Y2Co(SO4)2(TeO3)2 (P-1); r2SCAN+U shifted to the HSE06 gap; refractive index at 589 nm (at 30° from c): 1.79; refractive index at 589 nm (at 55° from b): 1.86; refractive index at 589 nm (at 23° from a): 1.88
MnO2 (R-3m); r2SCAN+U+rVV10 shifted to the HSE06 gap; refractive index at 589 nm (across c): 2.68; refractive index at 589 nm (along c): 2.11; vs experiment: MnO2 (phase not stated): refractive index 2.4, refractive index 2.25 (at 589 nm)
CsPdH (Cmcm); r2SCAN+rVV10 shifted to the HSE06 gap; refractive index at 589 nm (along a): 2.39; refractive index at 589 nm (along b): 2.38; refractive index at 589 nm (along c): 3.04
(NO2)BiF6 (Cmmm); r2SCAN+rVV10 shifted to the HSE06 gap; refractive index at 589 nm (along a): 1.51; refractive index at 589 nm (along b): 1.77; refractive index at 589 nm (along c): 1.54
Tb5O4(SeO3)2Cl3 (C2/m); r2SCAN shifted to the HSE06 gap; refractive index at 589 nm (at 27° from c): 1.87; refractive index at 589 nm (along b): 1.93; refractive index at 589 nm (at 27° from a): 1.98
scheelite-type BaWO4 (I41/a); r2SCAN shifted to the HSE06 gap; refractive index at 589 nm (across c): 1.91; refractive index at 589 nm (along c): 1.89; vs experiment: refractive index 1.8426 (tetragonal, single crystal, at 589 nm, in the basal plane, 298 K), refractive index 1.8405 (tetragonal, single crystal, at 589 nm, along c, 298 K)
GaGe3Cl7 (C2/m); r2SCAN+rVV10 shifted to the HSE06 gap; refractive index at 589 nm (at 28° from c): 2.40; refractive index at 589 nm (at 44° from a): 2.50; refractive index at 589 nm (along b): 2.64
LiTlPu2S4 (Cmcm); r2SCAN shifted to the HSE06 gap; refractive index at 589 nm (along a): 2.42; refractive index at 589 nm (along b): 2.39; refractive index at 589 nm (along c): 2.53
Sc2Se3 (P-31c); r2SCAN shifted to the HSE06 gap; refractive index at 589 nm (across c): 3.29; refractive index at 589 nm (along c): 3.33
C4H4N6O4 (P21/c); r2SCAN+rVV10 shifted to the HSE06 gap; refractive index at 589 nm (perpendicular to the ab plane): 1.51; refractive index at 589 nm (along b): 2.27; refractive index at 589 nm (along a): 2.98
CoF3 (C2/c); r2SCAN+U shifted to the HSE06 gap; refractive index at 589 nm (along a): 1.69; refractive index at 589 nm (perpendicular to the ab plane): 1.75; refractive index at 589 nm (along b): 1.78; vs experiment: CoF3 (R-3c): refractive index 1.703 (at 589 nm, in the basal plane)
In4SnSe7 (Pmn2_1); r2SCAN+rVV10 shifted to the HSE06 gap; refractive index at 589 nm (along a): 2.93; refractive index at 589 nm (along b): 2.88; refractive index at 589 nm (along c): 2.94
PbFePtO6 (P-3); r2SCAN shifted to the HSE06 gap; refractive index at 589 nm (across c): 4.89; refractive index at 589 nm (along c): 4.50
CsBiSiS4 (P2_1/c); r2SCAN shifted to the HSE06 gap + SOC; refractive index at 589 nm (nearly perpendicular to the bc plane): 2.60; refractive index at 589 nm (along b): 2.70; refractive index at 589 nm (at 8° from c): 2.82
Cu2SiO3 (Imm2); r2SCAN shifted to the HSE06 gap; refractive index at 589 nm (along a): 2.11; refractive index at 589 nm (along b): 2.00; refractive index at 589 nm (along c): 2.15
GdAt2Cl (C2/m); r2SCAN+rVV10 shifted to the HSE06 gap; refractive index at 589 nm (at 48° from c): 2.02; refractive index at 589 nm (along b): 2.04; refractive index at 589 nm (at 30° from a): 2.15
BaMg2Sb2 (P-3m1); r2SCAN+rVV10 shifted to the HSE06 gap; refractive index at 589 nm (across c): 3.84; refractive index at 589 nm (along c): 3.86
Ca5Co2Sc2O12 (C2); r2SCAN+U shifted to the HSE06 gap; refractive index at 589 nm (at 28° from c): 2.12; refractive index at 589 nm (along b): 2.19; refractive index at 589 nm (at 33° from a): 2.33
Cs4Pm3TmS8 (R-3m); r2SCAN+rVV10 shifted to the HSE06 gap; refractive index at 589 nm (across c): 2.32; refractive index at 589 nm (along c): 2.23
CuHgSBr (Pbam); r2SCAN shifted to the HSE06 gap; refractive index at 589 nm (along a): 2.96; refractive index at 589 nm (along b): 2.85; refractive index at 589 nm (along c): 2.45
Ra3CaSn2O6 (P-3m1); r2SCAN shifted to the HSE06 gap; refractive index at 589 nm (across c): 2.32; refractive index at 589 nm (along c): 2.14
Rb2SrNp2O7 (I4/mmm); r2SCAN shifted to the HSE06 gap; refractive index at 589 nm (across c): 2.00; refractive index at 589 nm (along c): 1.99
RbScGa2Cl6 (R3); r2SCAN+rVV10 shifted to the HSE06 gap; refractive index at 589 nm (across c): 1.95; refractive index at 589 nm (along c): 1.91
Sn3BrF5 (P21/c); r2SCAN shifted to the HSE06 gap; refractive index at 589 nm (at 30° from a): 2.03; refractive index at 589 nm (along b): 2.07; refractive index at 589 nm (at 11° from c): 2.08